compound; space group; functional; result
NiTa3S6; P6322; DFT (r2SCAN); magnetic moment 0.00 μB/formula unit
LiTi5N6; C2/m; DFT (PBEsol); magnetic moment per formula unit 0.00 μB
Cu3CdSbS5; P63/mmc; r²SCAN+rVV10; total spin moment 0.00 μB/formula unit
BaZr(BO3)2; R-3; DFT (r2SCAN); net moment per formula unit 0.00 μB